Computed values

Compound	Space group	Method	Volume of the conventional unit cell [Å³]	Number of atoms in the cell
PdGa	Pm-3m, #221	r2SCAN meta-GGA	29.15	2